First-principles data

Compound	Space group	Case	Functional	Remark	Result
P-3m1 ZrTe2(0001) on Fm-3m LiI(110)	-	-	r2SCAN+rVV10	-	shortest distance across 3.66 Å; interface dipole 0.110 eV
V₄Cr₂C₃As₃	C2/c, #15	-	r²SCAN	-	net magnetic moment 0.00 μB/atom
L10 AuCu	-	-	GGA-PBEsol	-	density of states within about 0.2 eV of the Fermi level 0.280 states/eV per atom
PrPt₃B	P4mm, #99	-	r²SCAN	-	colour CIELAB (L*) 81; colour CIELAB (a*) 4; colour CIELAB (b*) 3; colour CIELAB (C*) 4
LaPt₃B	Pm, #6	neutral vacancy on the platinum sublattice (VPt) (12-fold site), vs. pure elements, 30 atoms/cell	r²SCAN	-	formation energy 2.29 eV
Sc₃Se	Pnma, #62	-	r²SCAN	-	electrons per atom (filled shells, Sc 3d) 1.9; band centre from the Fermi level (filled shells, Sc 3d) -1.25 eV; electrons per atom (filled shells, Se 4p) 4.7; band centre from the Fermi level (filled shells, Se 4p) -5.28 eV
Ca2MnN3	C2/c	at 600 K	r²SCAN	-	median free path (heat carriers) 1.8 nm; median speed (heat carriers) 2.8 km/s; median lifetime (heat carriers) 0.66 ps
InSb2S4Cl	C2/m	S vacancy, site 4i at 0.04 0 0.22	r2SCAN+rVV10 with HSE06 band edges	further charges may be stable	transition level above valence band (+2/0) 1.37 eV; transition level below conduction band (+2/0) 0.83 eV; transition level above valence band (0/-2) 1.41 eV; transition level below conduction band (0/-2) 0.79 eV
Y₆C₂S	C2/m, #12	-	r²SCAN	-	mean Bader basin volume (Y) 23.3 Å³; mean Bader basin volume (C) 21.9 Å³; mean Bader basin volume (S) 27.0 Å³
V3Ga	Cmcm	-	r²SCAN	-	unscreened plasma energy of free electrons 2.07 eV; least unscreened plasma energy over polarisations 1.99 eV; lowest plasmon 19.22 eV; sunlight absorbed by an opaque piece 41 %; daylight through a 10 nm film 18 %; width of hyperbolic range 0.00 eV
ZrMoO₄	Cmmm, #65	neutral vacancy on the molybdenum sublattice (VMo), 24-atom simulation cell	HSE06	-	density of states within about 0.4 eV of the Fermi level 0.007 states/eV per atom; net spin moment of the cell 2 μB; largest spin moment on one atom 1.256 μB
NaSr6O6F	R-3	-	GGA-PBEsol	-	net magnetic moment 0.00 μB/atom
PdAg₂	I4/mmm, #139	(001) facet, slab thickness = 17.8 Å	LDA	-	surface energy 1.35 J/m2
P4/ncc Sr3SiO5(101) on P-4m2 CdZnTe2(100) [zincblende (110)]	-	-	r2SCAN+rVV10	-	work of separation 0.71 J/m²; shortest distance across 2.14 Å; interface dipole -1.31 eV
Hf₂Pt₂TlSb	I-42d, #122	-	LDA	doubtful: it includes the strain energy of another functional's geometry	formation energy -0.81 eV/atom
NaY(SO4)2	P21/m	-	r²SCAN	-	vibrational free energy (50 K) 90 meV/atom; vibrational free energy (100 K) 88 meV/atom; vibrational free energy (200 K) 79 meV/atom; vibrational free energy (298 K) 63 meV/atom; vibrational free energy (600 K) -18 meV/atom; vibrational free energy (1000 K) -177 meV/atom
film of hexagonal Ti₅Si₃ (10-10) on hexagonal ZrB₂ (10-11)	-	-	r2SCAN+rVV10	-	work of separation 4.10 J/m²; shortest distance across 2.20 Å; contact potential -0.47 eV
Sr3SnAs4	Pnma	N on As's site, site 4c at 0.18 0.25 0.79, in the growth that favours it most	r2SCAN+rVV10 with HSE06 band edges	-	formation energy with Fermi level in mid gap 1.57 eV
Mg₂VN₃	Cmc2₁, #36	vacancy on the vanadium sublattice (v_{V}), in the growth environment that most promotes this defect	r2SCAN with HSE06 band edges	further charges may be stable	formation energy with Fermi level at valence band top (charge -3) 14.82 eV; formation energy with Fermi level at valence band top (charge -4) 18.03 eV; formation energy with Fermi level at valence band top (charge -5) 21.71 eV
Hg₂AsCl	Pmma, #51	-	r2SCAN+rVV10	-	energy above hull 30 meV/atom; cohesive energy 1.82 eV/atom; density 7.66 g/cm³; formation energy with spin-orbit coupling -0.366 eV/atom
La3Re2O9	P-1	-	r²SCAN	-	elastic constant (C45) 1.2 GPa; elastic constant (C46) -6.5 GPa; elastic constant (C56) -5.2 GPa
NaBe₄P₃	Cmcm, #63	(010) facet	r²SCAN	-	surface energy 0.45 J/m2
CuMg2GaS4	I-42m	-	r²SCAN	-	field gradient Vzz (S) 8.18 ×10²¹ V/m²; field gradient's asymmetry (S) 0.34; quadrupole coupling size (S) 13.7 MHz; highest NQR line (S) 7.00 MHz
Bi₃O₃S	R-3, #148	-	r2SCAN with spin–orbit coupling	The undoped crystal's own electrons and holes change the coefficient by 10 μV/K or more up to 10²¹ per cm³ at 300 K, up to 10²¹ at 600 K and up to 10²¹ at 900 K, and the second set's often at heavier doping and lower temperature too. Those values hang on the overlap, and on giving electrons and holes the same relaxation time. r2SCAN can close a real gap. HSE06 gives these bands no gap	undoped Seebeck coefficient (a, 300 K) -12 μV/K; undoped Seebeck coefficient (a, 600 K) -19 μV/K; undoped Seebeck coefficient (a, 900 K) -19 μV/K; undoped Seebeck coefficient (c, 300 K) 58 μV/K; undoped Seebeck coefficient (c, 600 K) 72 μV/K; undoped Seebeck coefficient (c, 900 K) 76 μV/K
Mg(NO₃)₂	Pa-3, #205	negative charge carriers (e⁻)	r2SCAN with spin–orbit coupling	The electrons are so heavy that they may hop rather than move in bands, which the calculation assumes	highest power factor over relaxation time (300 K) 4.5 ×10¹⁰ W/(m K² s); highest power factor over relaxation time (600 K) 3.4 ×10¹⁰ W/(m K² s); highest power factor over relaxation time (900 K) 2.9 ×10¹⁰ W/(m K² s)
ScGeSbTe₄	Pnma, #62	temperature: 900, bands: hse06, carriers: holes, doping: 19	perturbation theory (r2SCAN)	-	electronic permittivity, as AMSET was given it 22.7
Ca₂RhAgN	P4/mmm, #123	-	r²SCAN	-	phonon energy below which half of the resistivity at 77 K lies 7.8 meV
spinel MgGa2O4	Fd-3m	holes	HSE06 with spin–orbit coupling	-	Seebeck coefficient at 600 K (doping 1e+18 per cm³) 893 μV/K; Seebeck coefficient at 600 K (doping 1e+19 per cm³) 695 μV/K; Seebeck coefficient at 600 K (doping 1e+20 per cm³) 496 μV/K; Seebeck coefficient at 600 K (doping 1e+21 per cm³) 300 μV/K
Zn₃TeO₆	R-3, #148	-	r²SCAN	-	gap slope with pressure 43.2 meV/GPa; theoretical gap slope with log volume -5.90 eV; theoretical least direct gap slope with log volume -4.16 eV; hydrostatic bulk modulus 136 GPa
Pd2AuTe6	P-31m	-	r2SCAN+rVV10	-	bulk modulus 65 GPa
Ti₃FeC	Cmcm, #63	-	r²SCAN	-	density 5.22 g/cm³
VMnCoAl	P4mm, #99	-	r²SCAN	-	formation energy -0.27 eV/atom